Y$_{2}$Ni$_{7}$P$_{4}$ (Pmn2$_{1}$, orthorhombic) | DFT (r2SCAN) | volume of the conventional unit cell (Z = 2) 341.9 Å³
lead diselenide (PbSe$_{2}$) (I4/mcm, tetragonal) | TPSS | cell volume 325.0 Å³ | number of formula units Z 4